Simulation summary

[PET-MAD-S 1.6 (machine-learned potential)] Li2SnF6 (P321, No. 150): volume of the conventional unit cell = 303.7 Å³, number of formula units Z = 3
[DFT (LDA)] MgZnS2 (P-4m2, No. 115): volume of the conventional unit cell = 80.51 Å³, number of formula units Z = 1
[DFT (PBE)] RuNiSi4 (R-3m, No. 166): volume of the conventional unit cell (hexagonal axes) = 260.6 Å³, number of atoms in the cell = 18
[DFT (r2SCAN)] BaMgGe (P4/nmm, No. 129): volume of the conventional unit cell (6 atoms) = 172.7 Å³
[PW91] K2TaNbO6 (Imm2, No. 44): volume of the conventional unit cell = 267.0 Å³, number of atoms in the cell = 20, volume per atom = 13.35 Å³
[DFT (LDA)] RbInPo (Cmcm, No. 63): volume of the conventional unit cell (Z = 4) = 467.0 Å³
[PET-OMAD-S (machine-learned potential)] InAlSb2 (P-4m2, No. 115): volume of the conventional unit cell = 126.9 Å³, number of formula units Z = 1
[DFT (r2SCAN)] Ta24VW7 (Fmmm, No. 69): volume of the conventional unit cell = 2227 Å³, number of formula units Z = 4
[DFT (PBEsol)] rock-salt TiC (Fm-3m, No. 225): volume of the conventional unit cell = 79.21 Å³, number of atoms in the cell = 8
[vdW-DF-cx] rock-salt CaS (Fm-3m, No. 225): volume of the conventional unit cell (Z = 4) = 181.9 Å³
[DFT (PBE)] Al2NP (R3m, No. 160): volume of the conventional unit cell (hexagonal axes) = 183.4 Å³, number of atoms in the cell = 12
[r²SCAN+U+rVV10] Cs4Fe2O5 (C2/c, No. 15): volume of the conventional unit cell = 968.9 Å³, number of formula units Z = 4, volume per atom = 22.02 Å³